Calculations on electrons in the conduction band of zinc hexafluorotitanate in R$\bar{3}$ with HSE06 + SOC (remark: The electrons are so heavy that they may hop rather than move in bands, which the calculation assumes) yield an absolute Seebeck coefficient S(T = 900 K) at doping level N = 1e+18 cm⁻³ of -912 μV K⁻¹, an absolute Seebeck coefficient S(T = 900 K) at doping level N = 1e+19 cm⁻³ of -714 μV K⁻¹, an absolute Seebeck coefficient S(T = 900 K) at doping level N = 1e+20 cm⁻³ of -516 μV K⁻¹ and an absolute Seebeck coefficient S(T = 900 K) at doping level N = 1e+21 cm⁻³ of -316 μV K⁻¹.
With HSE06 + SOC, we obtain for holes in lithium niobate-type magnesium titanate an absolute Seebeck coefficient S(T = 900 K) at doping level N = 1e+18 cm⁻³ of 851 μV K⁻¹, an absolute Seebeck coefficient S(T = 900 K) at doping level N = 1e+19 cm⁻³ of 653 μV K⁻¹, an absolute Seebeck coefficient S(T = 900 K) at doping level N = 1e+20 cm⁻³ of 456 μV K⁻¹ and an absolute Seebeck coefficient S(T = 900 K) at doping level N = 1e+21 cm⁻³ of 263 μV K⁻¹.
With r2SCAN + SOC, we obtain for holes in Ag3SF in R3 (remark: The undoped crystal's own electrons and holes change the coefficient by 10 μV/K or more up to 10¹⁸ per cm³ at 600 K and up to 10¹⁹ at 900 K, and the second set's often at heavier doping and lower temperature too. Those values, of which some even have their sign reversed, hang on the gap, and on giving electrons and holes the same relaxation time. r2SCAN usually makes a gap too narrow. HSE06 gives these bands a gap of 1.43 eV) an absolute Seebeck coefficient S(T = 900 K) at doping level N = 1e+18 cm⁻³ of -146 μV K⁻¹, an absolute Seebeck coefficient S(T = 900 K) at doping level N = 1e+19 cm⁻³ of 414 μV K⁻¹, an absolute Seebeck coefficient S(T = 900 K) at doping level N = 1e+20 cm⁻³ of 381 μV K⁻¹ and an absolute Seebeck coefficient S(T = 900 K) at doping level N = 1e+21 cm⁻³ of 192 μV K⁻¹.
With r2SCAN + SOC, we obtain for holes in BaTi2O5 in C2 an absolute Seebeck coefficient S(T = 900 K) at doping level N = 1e+18 cm⁻³ of 748 μV K⁻¹, an absolute Seebeck coefficient S(T = 900 K) at doping level N = 1e+19 cm⁻³ of 550 μV K⁻¹, an absolute Seebeck coefficient S(T = 900 K) at doping level N = 1e+20 cm⁻³ of 352 μV K⁻¹ and an absolute Seebeck coefficient S(T = 900 K) at doping level N = 1e+21 cm⁻³ of 158 μV K⁻¹.
Calculations on holes in La(CN$_{2}$)F in Cmcm with HSE06 + SOC yield an absolute Seebeck coefficient S(T = 900 K) at doping level N = 1e+18 cm⁻³ of 639 μV K⁻¹, an absolute Seebeck coefficient S(T = 900 K) at doping level N = 1e+19 cm⁻³ of 441 μV K⁻¹, an absolute Seebeck coefficient S(T = 900 K) at doping level N = 1e+20 cm⁻³ of 249 μV K⁻¹ and an absolute Seebeck coefficient S(T = 900 K) at doping level N = 1e+21 cm⁻³ of 96 μV K⁻¹.
Calculations on holes in CuP4N7 in Pmn21 with HSE06 + SOC yield an absolute Seebeck coefficient S(T = 900 K) at doping level N = 1e+18 cm⁻³ of 790 μV K⁻¹, an absolute Seebeck coefficient S(T = 900 K) at doping level N = 1e+19 cm⁻³ of 591 μV K⁻¹, an absolute Seebeck coefficient S(T = 900 K) at doping level N = 1e+20 cm⁻³ of 393 μV K⁻¹ and an absolute Seebeck coefficient S(T = 900 K) at doping level N = 1e+21 cm⁻³ of 191 μV K⁻¹.
With r2SCAN + SOC, we obtain for holes in Sc$_{2}$SeS$_{2}$ in Immm an absolute Seebeck coefficient S(T = 900 K) at doping level N = 1e+18 cm⁻³ of 694 μV K⁻¹, an absolute Seebeck coefficient S(T = 900 K) at doping level N = 1e+19 cm⁻³ of 497 μV K⁻¹, an absolute Seebeck coefficient S(T = 900 K) at doping level N = 1e+20 cm⁻³ of 307 μV K⁻¹ and an absolute Seebeck coefficient S(T = 900 K) at doping level N = 1e+21 cm⁻³ of 145 μV K⁻¹.
Calculations on electrons in the conduction band of Sr$_{3}$GeO in Pnma with HSE06 + SOC yield an absolute Seebeck coefficient S(T = 900 K) at doping level N = 1e+18 cm⁻³ of -367 μV K⁻¹, an absolute Seebeck coefficient S(T = 900 K) at doping level N = 1e+19 cm⁻³ of -352 μV K⁻¹ and an absolute Seebeck coefficient S(T = 900 K) at doping level N = 1e+20 cm⁻³ of -179 μV K⁻¹.
With HSE06 + SOC, we obtain for electrons in HgCd2S3 in Cmc21 an absolute Seebeck coefficient S(T = 900 K) at doping level N = 1e+18 cm⁻³ of -395 μV K⁻¹, an absolute Seebeck coefficient S(T = 900 K) at doping level N = 1e+19 cm⁻³ of -207 μV K⁻¹ and an absolute Seebeck coefficient S(T = 900 K) at doping level N = 1e+20 cm⁻³ of -73 μV K⁻¹.
Calculations on electrons in the conduction band of cubic inverse perovskite Ca$_{3}$SiO with HSE06 + SOC yield an absolute Seebeck coefficient S(T = 900 K) at doping level N = 1e+18 cm⁻³ of -47 μV K⁻¹, an absolute Seebeck coefficient S(T = 900 K) at doping level N = 1e+19 cm⁻³ of -277 μV K⁻¹ and an absolute Seebeck coefficient S(T = 900 K) at doping level N = 1e+20 cm⁻³ of -145 μV K⁻¹.
Calculations on holes in Cd2SnGeAs4 in I-4 with r2SCAN + SOC (remark: The undoped crystal's own electrons and holes change the coefficient by 10 μV/K or more up to 10¹⁸ per cm³ at 300 K, up to 10¹⁹ at 600 K and up to 10²⁰ at 900 K, and the second set's often at heavier doping and lower temperature too. Those values, of which some even have their sign reversed, hang on the gap, and on giving electrons and holes the same relaxation time. r2SCAN usually makes a gap too narrow. HSE06 gives these bands a gap of 0.39 eV) yield an absolute Seebeck coefficient S(T = 900 K) at doping level N = 1e+18 cm⁻³ of -51 μV K⁻¹, an absolute Seebeck coefficient S(T = 900 K) at doping level N = 1e+19 cm⁻³ of 96 μV K⁻¹, an absolute Seebeck coefficient S(T = 900 K) at doping level N = 1e+20 cm⁻³ of 233 μV K⁻¹ and an absolute Seebeck coefficient S(T = 900 K) at doping level N = 1e+21 cm⁻³ of 108 μV K⁻¹.
With r2SCAN + SOC, we obtain for electrons in the conduction band of wulfenite (lead molybdate) an absolute Seebeck coefficient S(T = 900 K) at doping level N = 1e+18 cm⁻³ of -752 μV K⁻¹, an absolute Seebeck coefficient S(T = 900 K) at doping level N = 1e+19 cm⁻³ of -553 μV K⁻¹, an absolute Seebeck coefficient S(T = 900 K) at doping level N = 1e+20 cm⁻³ of -355 μV K⁻¹ and an absolute Seebeck coefficient S(T = 900 K) at doping level N = 1e+21 cm⁻³ of -156 μV K⁻¹.
With HSE06 + SOC, we obtain for holes in Li$_{4}$Ba$_{3}$Sn$_{8}$ in C2/m an absolute Seebeck coefficient S(T = 900 K) at doping level N = 1e+18 cm⁻³ of -48 μV K⁻¹, an absolute Seebeck coefficient S(T = 900 K) at doping level N = 1e+19 cm⁻³ of -48 μV K⁻¹, an absolute Seebeck coefficient S(T = 900 K) at doping level N = 1e+20 cm⁻³ of -42 μV K⁻¹ and an absolute Seebeck coefficient S(T = 900 K) at doping level N = 1e+21 cm⁻³ of 46 μV K⁻¹.
With HSE06 + SOC, we obtain for electrons in SrCuScTe2S in Cmcm an absolute Seebeck coefficient S(T = 900 K) at doping level N = 1e+18 cm⁻³ of -514 μV K⁻¹, an absolute Seebeck coefficient S(T = 900 K) at doping level N = 1e+19 cm⁻³ of -354 μV K⁻¹, an absolute Seebeck coefficient S(T = 900 K) at doping level N = 1e+20 cm⁻³ of -174 μV K⁻¹ and an absolute Seebeck coefficient S(T = 900 K) at doping level N = 1e+21 cm⁻³ of -65 μV K⁻¹.
Calculations on electrons in the conduction band of NaZn$_{4}$As$_{3}$ in R$\bar{3}$m with r2SCAN + SOC (remark: The undoped crystal's own electrons and holes change the coefficient by 10 μV/K or more up to 10¹⁹ per cm³ at 600 K and up to 10¹⁹ at 900 K, and the second set's often at heavier doping and lower temperature too. Those values hang on the gap, and on giving electrons and holes the same relaxation time. r2SCAN usually makes a gap too narrow. HSE06 gives these bands a gap of 0.66 eV) yield an absolute Seebeck coefficient S(T = 900 K) at doping level N = 1e+18 cm⁻³ of -188 μV K⁻¹, an absolute Seebeck coefficient S(T = 900 K) at doping level N = 1e+19 cm⁻³ of -249 μV K⁻¹, an absolute Seebeck coefficient S(T = 900 K) at doping level N = 1e+20 cm⁻³ of -255 μV K⁻¹ and an absolute Seebeck coefficient S(T = 900 K) at doping level N = 1e+21 cm⁻³ of -88 μV K⁻¹.
With HSE06 + SOC, we obtain for electrons in the conduction band of Ca$_{2}$MgBiSb in Cmc2$_{1}$ an absolute Seebeck coefficient S(T = 900 K) at doping level N = 1e+18 cm⁻³ of -77 μV K⁻¹, an absolute Seebeck coefficient S(T = 900 K) at doping level N = 1e+19 cm⁻³ of -270 μV K⁻¹ and an absolute Seebeck coefficient S(T = 900 K) at doping level N = 1e+20 cm⁻³ of -149 μV K⁻¹.
Calculations on holes in β-BaZn$_{2}$As$_{2}$ in I4/mmm with HSE06 + SOC yield an absolute Seebeck coefficient S(T = 900 K) at doping level N = 1e+18 cm⁻³ of -34 μV K⁻¹, an absolute Seebeck coefficient S(T = 900 K) at doping level N = 1e+19 cm⁻³ of 148 μV K⁻¹, an absolute Seebeck coefficient S(T = 900 K) at doping level N = 1e+20 cm⁻³ of 184 μV K⁻¹ and an absolute Seebeck coefficient S(T = 900 K) at doping level N = 1e+21 cm⁻³ of 123 μV K⁻¹.
With r2SCAN + SOC, we obtain for electrons in the conduction band of Sr$_{2}$La$_{2}$MgTi$_{3}$O$_{12}$ in P1 an absolute Seebeck coefficient S(T = 900 K) at doping level N = 1e+18 cm⁻³ of -660 μV K⁻¹, an absolute Seebeck coefficient S(T = 900 K) at doping level N = 1e+19 cm⁻³ of -462 μV K⁻¹, an absolute Seebeck coefficient S(T = 900 K) at doping level N = 1e+20 cm⁻³ of -264 μV K⁻¹ and an absolute Seebeck coefficient S(T = 900 K) at doping level N = 1e+21 cm⁻³ of -80 μV K⁻¹.
With r2SCAN + SOC, we obtain for electrons in BiRhSe in P213 (remark: The undoped crystal's own electrons and holes change the coefficient by 10 μV/K or more up to 10¹⁸ per cm³ at 300 K, up to 10²⁰ at 600 K and up to 10²⁰ at 900 K, and the second set's often at heavier doping and lower temperature too. Those values, of which some even have their sign reversed, hang on the gap, and on giving electrons and holes the same relaxation time. r2SCAN usually makes a gap too narrow. HSE06 gives these bands a gap of 0.54 eV) an absolute Seebeck coefficient S(T = 900 K) at doping level N = 1e+18 cm⁻³ of 44 μV K⁻¹, an absolute Seebeck coefficient S(T = 900 K) at doping level N = 1e+19 cm⁻³ of 19 μV K⁻¹, an absolute Seebeck coefficient S(T = 900 K) at doping level N = 1e+20 cm⁻³ of -187 μV K⁻¹ and an absolute Seebeck coefficient S(T = 900 K) at doping level N = 1e+21 cm⁻³ of -182 μV K⁻¹.
Calculations on electrons in the conduction band of BiInTe$_{2}$ in R3m with HSE06 + SOC yield an absolute Seebeck coefficient S(T = 900 K) at doping level N = 1e+18 cm⁻³ of 12 μV K⁻¹, an absolute Seebeck coefficient S(T = 900 K) at doping level N = 1e+19 cm⁻³ of 2 μV K⁻¹, an absolute Seebeck coefficient S(T = 900 K) at doping level N = 1e+20 cm⁻³ of -84 μV K⁻¹ and an absolute Seebeck coefficient S(T = 900 K) at doping level N = 1e+21 cm⁻³ of -99 μV K⁻¹.
With r2SCAN + SOC, we obtain for holes in silver indium selenide in R$\bar{3}$m (remark: The undoped crystal's own electrons and holes change the coefficient by 10 μV/K or more up to 10²¹ per cm³ at 300 K, up to 10²¹ at 600 K and up to 10²¹ at 900 K, and the second set's often at heavier doping and lower temperature too. Those values hang on the overlap, and on giving electrons and holes the same relaxation time. r2SCAN can close a real gap. HSE06 gives these bands a gap of 0.15 eV) an absolute Seebeck coefficient S(T = 900 K) at doping level N = 1e+18 cm⁻³ of 34 μV K⁻¹, an absolute Seebeck coefficient S(T = 900 K) at doping level N = 1e+19 cm⁻³ of 36 μV K⁻¹, an absolute Seebeck coefficient S(T = 900 K) at doping level N = 1e+20 cm⁻³ of 49 μV K⁻¹ and an absolute Seebeck coefficient S(T = 900 K) at doping level N = 1e+21 cm⁻³ of 117 μV K⁻¹.
With HSE06 + SOC, we obtain for electrons in Se2O5 in P21/c an absolute Seebeck coefficient S(T = 900 K) at doping level N = 1e+18 cm⁻³ of -778 μV K⁻¹, an absolute Seebeck coefficient S(T = 900 K) at doping level N = 1e+19 cm⁻³ of -580 μV K⁻¹, an absolute Seebeck coefficient S(T = 900 K) at doping level N = 1e+20 cm⁻³ of -381 μV K⁻¹ and an absolute Seebeck coefficient S(T = 900 K) at doping level N = 1e+21 cm⁻³ of -186 μV K⁻¹.
Calculations on holes in AgSb(PO$_{4}$)$_{2}$ in P$\bar{3}$ with r2SCAN + SOC yield an absolute Seebeck coefficient S(T = 900 K) at doping level N = 1e+18 cm⁻³ of 816 μV K⁻¹, an absolute Seebeck coefficient S(T = 900 K) at doping level N = 1e+19 cm⁻³ of 618 μV K⁻¹, an absolute Seebeck coefficient S(T = 900 K) at doping level N = 1e+20 cm⁻³ of 420 μV K⁻¹ and an absolute Seebeck coefficient S(T = 900 K) at doping level N = 1e+21 cm⁻³ of 228 μV K⁻¹.
Calculations on electrons in the conduction band of Sr$_{3}$Be$_{2}$O$_{5}$ in P2$_{1}$/c with HSE06 + SOC yield an absolute Seebeck coefficient S(T = 900 K) at doping level N = 1e+18 cm⁻³ of -532 μV K⁻¹, an absolute Seebeck coefficient S(T = 900 K) at doping level N = 1e+19 cm⁻³ of -336 μV K⁻¹ and an absolute Seebeck coefficient S(T = 900 K) at doping level N = 1e+20 cm⁻³ of -155 μV K⁻¹.